Calculated properties

| formula | symmetry | functional | permittivity at 633 nm (ε1) | permittivity at 633 nm (ε2) |
|---|---|---|---|---|
| Nb3B3C | Cmcm | DFT (r2SCAN) | -0.45 | 27 |
| orthorhombic rhodium telluride (RhTe5) | No. 65 | r²SCAN+rVV10 | -13 | 20 |
| Mg2Rh3Si | Cmmm | DFT (r2SCAN) | -2.0 | 18 |
| rhombohedral nickel arsenide (Ni2As3) | No. 167 | DFT (r2SCAN) | -1.9 | 28 |
| rhombohedral Sc-Mg-Cu compound ScMg2Cu9 | No. 166 | DFT (r2SCAN) | -12 | 12 |
| orthorhombic Zr-Ag-In compound Zr4AgIn | No. 65 | DFT (r2SCAN) | -0.87 | 21 |
| trigonal nickel palladium antimonide (NiPd2Sb6) | No. 162 | DFT (r2SCAN) | -10 | 26 |
| tetragonal La-Hf-Ir-Al compound LaHfIr2Al | No. 119 | DFT (r2SCAN) | 3.6 | 13 |
| tetragonal Cm2Sb | No. 139 | r²SCAN+rVV10 | 4.3 | 13 |
| orthorhombic Y-Rh-Au-In compound Y2RhAuIn4 | No. 38 | DFT (r2SCAN) | -1.8 | 21 |
| Rh3Zn2Ge | Cmmm | DFT (r2SCAN) | 3.8 | 18 |
| Ca2Ni3PtP4 | P-4m2 | DFT (r2SCAN) | -6.3 | 14 |
| rhombohedral potassium cadmium zinc phosphide (KCd2Zn2P3) | No. 166 | DFT (r2SCAN) | 10 | 4.9 |
| Y3Rh7Cu2 | R-3m | DFT (r2SCAN) | -10 | 26 |
| orthorhombic Sc-Pt-Zn compound ScPt2Zn | No. 59 | DFT (r2SCAN) | -7.4 | 18 |
| tetragonal Sc-Ni-Ir compound Sc3NiIr2 | No. 123 | DFT (r2SCAN) | -5.4 | 11 |
| SrYAgSn | F-43m | DFT (r2SCAN) | 4.0 | 17 |
| tetragonal lanthanum manganese carbide (LaMn2C2) | No. 139 | DFT (r2SCAN) | -2.0 | 16 |
| trigonal Ni-Cu-Sn compound NiCuSn2 | No. 164 | DFT (r2SCAN) | -5.2 | 22 |
| Y3Mg3Ir2Al | P-62m | DFT (r2SCAN) | -7.1 | 22 |
| tetragonal strontium plutonium germanide (SrPuGe) | No. 129 | DFT (r2SCAN) | 10 | 9.4 |
| trigonal palladium platinum germanide (PdPtGe2) | No. 164 | DFT (r2SCAN) | -10 | 18 |
| monoclinic Mg-In-Ga compound Mg6In5Ga | No. 12 | DFT (r2SCAN) | -13 | 16 |
| cubic Ca-Cu-Ga compound Ca3Cu6Ga2 | No. 229 | DFT (r2SCAN) | -7.4 | 13 |